InAuSrBa (Amm2) by DFT-r2SCAN -> reflectivity for light of wavelength 450 nm 39 %, reflectivity for light of wavelength 550 nm 47 %, reflectivity for light of wavelength 633 nm 55 %, reflectivity for light of wavelength 650 nm 57 %
Cu$_{2}$Pd$_{2}$Mn$_{4}$N (I4/mmm) by DFT-r2SCAN -> largest local moment 3.51 Bohr magnetons, saturation magnetic polarisation J$_{s}$ 0.06 T, absolute value of the spin polarization at E$_{F}$ 4 %, energy change from FM to the most stable non-FM ordering -118 meV per magnetic atom
Al$_{2}$PdZr (Pnma) by DFT-r2SCAN -> ⟨q$_{Bader}$⟩(Zr) 1.37 e, ⟨q$_{Bader}$⟩(Pd) -2.41 e, ⟨q$_{Bader}$⟩(Al) 0.52 e
Li$_{2}$Mg$_{2}$SbBi (P4mm) by PET-OMat-S (machine-learned potential) -> bulk elastic modulus 24 GPa
orthorhombic germanium selenide (001) covered by cubic zinc sulfide (110) by r²SCAN+rVV10 -> work of interfacial separation 0.387 J/m², minimum atom–atom distance between film and substrate 2.67 Å, interfacial dipole 0.704 eV
Zn$_{5}$CuHf$_{6}$(001) surface (Immm), t$_{film}$ = 20.7 Å by r²SCAN+SOC (remark: doubtful: it includes the strain energy of another functional's geometry) -> specific surface energy 1.92 J/m²
Cu2VTe4 (P-42m) by rVV10 -> formation enthalpy -0.11 eV atom⁻¹
Fe$_{2}$Si (P$\bar{3}$m1) by r²SCAN+DMFT at 600 K with a fixed double counting -> magnetic-ion contribution to the states at the poorer edge of the DMFT gap (0 if there is no gap or a wide band sets it) 0.00 %
In$_{2}$Sr$_{2}$SeS$_{4}$ (P$\bar{3}$m1) by r²SCAN+rVV10 -> κ$_{L}$ along a at 300 K (BTE, r2SCAN) 6.31 W/mK, lattice contribution to the thermal conductivity along b at 300 K (Boltzmann transport, r2SCAN meta-GGA) 6.31 W/mK, lattice thermal conductivity along [001] at 300 K obtained by solving the BTE with r2SCAN force constants 1.68 W/mK, cutoff MFP giving half of the total lattice thermal conductivity at 300 K by the BTE with the r2SCAN meta-GGA 26.0 nm, average LTC at 300 K excluding isotope scattering, from r2SCAN Boltzmann transport calculations 4.80 W/mK, proportion of heat-carrying phonon scattering due to four-phonon interactions in an r2SCAN BTE calculation at 300 K 9.9 %
PdIr$_{5}$Sc$_{6}$ (Cmmm) by DFT-r2SCAN -> spin polarisation at the Fermi level 14 %
CrO$_{2}$ (Pnma) by DFT-HSE06 -> calculated smallest direct band-gap energy E$_{g}$,dir 0.89 eV
tetradymite-type Hf$_{2}$PTe$_{2}$ by DFT-r2SCAN -> superconducting gap Δ 0.024 meV, superconducting London penetration depth 62 nm, superconducting coherence length 4400 nm, γ (with electron-phonon mass enhancement) 4.7 mJ/(K² mol of formula units), density of states at the Fermi level for both spins 0.29 per eV per atom, free-carrier plasma frequency 3.8 eV